Li3Ce2HfS6 (lithium cerium hafnium sulfide) [C2/m, monoclinic]
functional: DFT (r2SCAN)
formation energy per atom: -1.9 eV atom⁻¹

CuSnF6 (copper tin fluoride) [P-1, triclinic], for T = 300 K
functional: DFT (r2SCAN)
lattice thermal conductivity: 4.1 W/mK
isotope-pure lattice thermal conductivity (LTC): 4.2 W/mK
κ_L at 100 nm grain size: 3.4 W/mK
lattice thermal diffusivity: 1.6 mm²/s
constant-volume heat capacity: 2.64 MJ/(m³ K)
anharmonic linewidth/frequency (heat-capacity-weighted, %): 3.7

CoNiPd14 intermetallic [Amm2, orthorhombic]
functional: DFT (r2SCAN)
atomic volume: 15 Å3/atom

beta-selenium(IV) oxide [Pmc21, orthorhombic], (001)-plane biaxial strain: -0.8%
functional: rVV10
E_strained − E_unstrained: 0.427 meV per atom
average of the two in-plane principal stresses (tension taken as positive): -0.573 GPa